Calculated properties

With HSE06 with charged-cell correction, we obtain for Al-doped 4H-SiC (10^20.7 cm⁻³) grown at 2200 °C with an anion share of 1 an acceptor transition level relative to the VBM of 0.213 eV.
With VASP (PBEsol), we obtain for the 4H polytype of SiC containing 10^16.7 In dopant atoms/cm³ after growth at 1550 °C in a 10^−1 bar hydrogen ambient with anion share 1 (remark: hydrogen from H2 or its compound with the anion, whichever gives it the lower chemical potential) an acceptor transition level relative to the VBM of 0.274 eV and a supersaturation in energy terms of 1.23 eV.
With VASP (PBEsol with hybrid band edges), we obtain for GeO2, doped with 10^15.1 cm⁻³ Al, grown at 1100 °C with anion share 0.9 and 10^0 bar of hydrogen, annealed at 1100 °C (remark: hydrogen from H2 or its compound with the anion, whichever gives it the lower chemical potential) an acceptor transition level relative to the VBM of 0.313 eV.